Calculated properties

| Crystal | Space group | Functional | Result |
|---|---|---|---|
| AlGaN<sub>2</sub> | P3m1, trigonal | PBE | unit cell volume (4 atoms) 45.74 Å³; volume per atom 11.44 Å³ |
| orthorhombic Fe<sub>7</sub>C<sub>3</sub> | Pnma, orthorhombic | PBE | unit cell volume 362.4 Å³; number of atoms in the cell 40 |
| Gd<sub>2</sub>MgIr<sub>2</sub> | P4/mbm, tetragonal | r2SCAN | unit cell volume 215.1 Å³; number of formula units Z 2; volume per atom 21.51 Å³ |
| famatinite-type In<sub>3</sub>GaAs<sub>4</sub> | - | PET-OMAD-S (machine-learned potential) | unit cell volume 428.6 Å³; number of formula units Z 2 |
| Os<sub>2</sub>Al<sub>2</sub>Si | I4mm, tetragonal | r2SCAN | unit cell volume 133.1 Å³; number of atoms in the cell 10; volume per atom 13.31 Å³ |
| CaReB<sub>4</sub> | Cmmm, orthorhombic | r2SCAN | unit cell volume 247.7 Å³; number of formula units Z 4 |
| Sc<sub>3</sub>TiNiPd<sub>3</sub> | C2/c, monoclinic | PBEsol | unit cell volume (32 atoms) 526.0 Å³; volume per atom 16.44 Å³ |
| Sc2VZnN | P4/mmm | N12 | unit cell volume (Z = 1) 74.18 Å³ |